Calculated properties

Cs2CeCl6 (P-3m1), electrons / r2SCAN + spin-orbit coupling (remark: The undoped crystal's own electrons and holes change the coefficient by 10 μV/K or more up to 10¹⁹ per cm³ at 900 K, and the second set's often at heavier doping and lower temperature too. Those values, of which some even have their sign reversed, hang on the gap, and on giving electrons and holes the same relaxation time. r2SCAN usually makes a gap too narrow. HSE06 gives these bands a gap of 3.09 eV; The electrons are so heavy that they may hop rather than move in bands, which the calculation assumes) / Seebeck coefficient (1e+19 cm⁻³ doping, 900 K): -777 uV/K / Seebeck coefficient (1e+20 cm⁻³ doping, 900 K): -590 uV/K